Formula  Symmetry  Functional  Result
Fe2BP3O12  P63/m, no. 176  DFT (LDA)  cell volume (36 atoms) 401.4 Å³; volume per atom 11.15 Å³
Hg2Cd3S3Se2  R3m, no. 160  PET-OMat-S (machine-learned potential)  unit-cell volume (hexagonal axes) 838.9 Å³; number of atoms in the cell 30; volume per atom 27.96 Å³
LaAlSi  P-6m2, no. 187  MACE-MPA-0 (machine-learned potential)  unit cell volume (3 atoms) 68.79 Å³; volume per atom 22.93 Å³
zinc-blende TiC  F-43m  DFT (PBE)  volume of the conventional unit cell (8 atoms) 105.9 Å³; volume per atom 13.24 Å³
C10H8BCl2N2  P-1, no. 2  r2SCAN+D3(BJ)-ATM  cell volume V (Z = 2) 505.1 Å³; volume per atom 10.98 Å³
Zn2In2S5  R3m  vdW-DF-cx  conventional cell volume (hexagonal axes, Z = 3) 587.8 Å³
RbKS5  Cm, no. 8  MACE-MPA-0 (machine-learned potential)  unit cell volume (14 atoms) 467.9 Å³
Na6Ni3Sn7O20  Pm, no. 6  r2SCAN+U  volume of the unit cell 429.1 Å³; number of formula units Z 1; volume per atom 11.92 Å³